Simulation summary

Task: estimate the LDA result for Sc2FeGa4Sn2 (space group I4/mmm) (+1.5% biaxial strain in the (001) plane, other dimensions held).
Answer: energy relative to the unstrained cell 5.420 meV/atom and mean in-plane stress, positive in tension 3.074 GPa

Q: What does r2SCAN+rVV10 give for Immm Nb3B4(001) on F-43m YNiBi(100) (remark: this method failed a lab check: work of separation)?
A: The work of separation is 2.77 J/m².

Q: What does r²SCAN give for CsCl-type ScCu?
A: The interband ε2 (0.5 eV) is 86, the interband ε2 (0.75 eV) is 28, the interband ε2 (1 eV) is 9.9, the interband ε2 (1.25 eV) is 6.6, the interband ε2 (1.5 eV) is 5.7 and the interband ε2 (2 eV) is 6.5.

Q: What does r2SCAN with HSE06 band edges give for substitutional potassium on the barium site (KBa) in Ba<sub>4</sub>Nb<sub>2</sub>O<sub>9</sub> (space group P6<sub>3</sub>/m) (site 4f at 1/3 2/3 0.14, in the growth that favours it most) (remark: further charges may be stable)?
A: The formation energy with Fermi level in mid gap is -0.34 eV.

Task: estimate the r²SCAN result for TaMoVCrC2 (space group P4mm) (+1% uniaxial strain along [110]).
Answer: lowest optical phonon at the zone centre (negative if imaginary) 143.1 cm⁻¹

Task: estimate the r2SCAN+U result for NaCuNi3O8 (space group P21/m).
Answer: net magnetic moment 0.00 μB/atom

Q: What does r²SCAN give for WMo7 (space group R-3m)?
A: The states at the Fermi level per eV per atom of its element (W 5d) is 0.36 and the states at the Fermi level per eV per atom of its element (Mo 4d) is 0.44.

Q: What does r2SCAN+U give for SrCaTiNbO<sub>6</sub> (space group F-43m)?
A: The density is 4.90 g/cm³.

Q: What does r²SCAN give for Hf<sub>2</sub>NiAs (space group P2<sub>1</sub>/m)?
A: The electrons per atom (filled shells, Hf 5d) is 3.1, the band centre from the Fermi level (filled shells, Hf 5d) is -2.43 eV, the electrons per atom (filled shells, Ni 3d) is 8.7, the band centre from the Fermi level (filled shells, Ni 3d) is -2.48 eV, the electrons per atom (filled shells, As 4s) is 1.5 and the band centre from the Fermi level (filled shells, As 4s) is -12.41 eV.

Task: estimate the r²SCAN result for Th2N2S (space group P-3m1) (at 300 K).
Answer: lattice thermal conductivity (a) 20 W/(m K), lattice thermal conductivity (b) 20 W/(m K) and lattice thermal conductivity (c) 10 W/(m K)

Q: What does r²SCAN give for the (100) face of Cu<sub>2</sub>SbTe<sub>2</sub> (space group Pnma) (slab: large)?
A: The adsorption energy of F by r2SCAN is 0.44 eV.

Task: estimate the CAM-B3LYP+SOC result for Sb<sub>2</sub>O<sub>5</sub> (space group Fdd2).
Answer: calculated smallest direct gap 5.809 eV

Task: estimate the r²SCAN result for MgZnSSe (space group R3m) (at 0.5 GPa).
Answer: lattice constant a 3.991 Å, lattice constant c 39.27 Å, density 3.691 g/cm³, mean distance to the nearest neighbour 2.411 Å, shortest distance from Zn to its first shell of neighbours 2.331 Å and longest distance from Zn to its first shell of neighbours 2.451 Å

Task: estimate the r2SCAN+rVV10 result for AlWO<sub>5</sub> (space group P2<sub>1</sub>/c).
Answer: net magnetic moment 0.00 μB/atom

Q: What does HSE give for La<sub>2</sub>GaAl<sub>2</sub>Ge (space group P-6m2)?
A: The calculated band gap is 0.00 eV.

Task: estimate the HSE result for Cu2HgSnTe2Se2 (space group C2).
Answer: calculated band gap 0.37 eV

Task: estimate the r2SCAN + SOC result for electrons in C16H14K2N6O5 (space group C2) (remark: The electrons are so heavy that they may hop rather than move in bands, which the calculation assumes).
Answer: Seebeck coefficient at 300 K (doping 1e+18 per cm³) -620 μV/K, Seebeck coefficient at 300 K (doping 1e+19 per cm³) -421 μV/K, Seebeck coefficient at 300 K (doping 1e+20 per cm³) -224 μV/K and Seebeck coefficient at 300 K (doping 1e+21 per cm³) -45 μV/K

Task: estimate the r²SCAN result for ordered LaIn<sub>0.75</sub>Ga<sub>0.25</sub> (space group P4/mmm).
Answer: absorption of a small sphere in water (400 to 700 nm) 18 μm²/μm³ and absorption of a small sphere in water (700 to 1350 nm) 4.0 μm²/μm³

Task: estimate the HSE06 + SOC result for electrons in the conduction band of PtCs₂Cl₄ (space group P4/mmm).
Answer: Seebeck coefficient at 600 K (doping 1e+18 per cm³) -660 μV/K, Seebeck coefficient at 600 K (doping 1e+19 per cm³) -462 μV/K, Seebeck coefficient at 600 K (doping 1e+20 per cm³) -266 μV/K and Seebeck coefficient at 600 K (doping 1e+21 per cm³) -83 μV/K

Task: estimate the r²SCAN result for Cs<sub>2</sub>NaC<sub>6</sub>N<sub>9</sub> (space group P6<sub>3</sub>/m).
Answer: vibrational free energy (50 K) 106 meV/atom, vibrational free energy (100 K) 102 meV/atom, vibrational free energy (200 K) 86 meV/atom, vibrational free energy (298 K) 63 meV/atom, vibrational free energy (600 K) -39 meV/atom and vibrational free energy (1000 K) -224 meV/atom

Task: estimate the r²SCAN result for Nb<sub>6</sub>CS<sub>2</sub> (space group P2<sub>1</sub>/c).
Answer: colour CIELAB (L*) 80, colour CIELAB (a*) 1, colour CIELAB (b*) 2 and colour CIELAB (C*) 2

Task: estimate the r²SCAN result for Y2BiOsO8 (space group Cmmm).
Answer: site moments (Os) 0.40 μB

Q: What does r²SCAN give for β-Ca<sub>3</sub>N<sub>2</sub>?
A: The formation energy is -0.94 eV/atom.
Experiment gives Ca3N2 (Ia-3) a formation enthalpy of -431 kJ/mol (single crystal, 298 K).

Q: What does HSE give for the (01-11) surface of KNaThF6 (space group P-3) (ending in F over KF2, from the bulk band edges)?
A: The surface electron affinity is 0.74 eV.

Q: What does HSE give for the (001) face of SnVO(PO<sub>4</sub>) (space group P-1) (terminated by a half layer of SnO, with O beneath, from the bulk band edges)?
A: The surface ionization energy is 5.55 eV.

Q: What does r2SCAN+D4 give for the (110) face of Cd<sub>2</sub>OSe (space group I-42d) (3.9 Å film)?
A: The surface ionization energy is 6.11 eV.

Q: What does r²SCAN give for the (110) surface of Y2Ni2In (space group P4/mbm) (ending in half a plane of In over Y)?
A: The outer atoms move out from slab middle (In) is -0.13 Å.

Q: What does r2SCAN with HSE06 band edges give for the C_O defect in CdSO₄·H₂O (space group #14) (lattice site 4e (0.11, 0.74, 0.61), growth environment where the defect forms most readily)?
A: The formation energy with Fermi level at valence band top (charge +2) is -0.15 eV, the formation energy with Fermi level at valence band top (charge +1) is 1.79 eV, the formation energy with Fermi level at valence band top (charge 0) is 4.54 eV, the formation energy with Fermi level at valence band top (charge -1) is 8.23 eV and the formation energy with Fermi level at valence band top (charge -2) is 12.72 eV.

Task: estimate the r²SCAN result for Cs<sub>6</sub>Pb<sub>5</sub>GaBr<sub>18</sub> (space group P-1).
Answer: electronic permittivity by r2SCAN 4.17

Q: What does DD-RSH-CAM give for Er on Ca's site in cubic perovskite CsCaF3 (space group Pm-3m) (remark: further charges may be stable; 4f levels left out)?
A: The transition level above valence band (+1/0) is 11.51 eV, the transition level below conduction band (+1/0) is 1.39 eV, the transition level above valence band (0/-1) is 11.99 eV and the transition level below conduction band (0/-1) is 0.91 eV.

Q: What does r2SCAN+rVV10 give for non-crystalline Si<sub>0.62</sub>Al<sub>0.22</sub>Y<sub>0.16</sub>O<sub>1.81</sub> (remark: a learned potential made the glass)?
A: The density is 2.917 g/cm³, the Young's modulus is 81.2 GPa, the mean coordination of the cations is 4.43, the mean bond length is 1.820 Å and the formation energy is -3.15 eV/atom.

Q: What does r²SCAN give for AuAl (space group Pnma)?
A: The states at the Fermi level is 0.23 per eV per atom.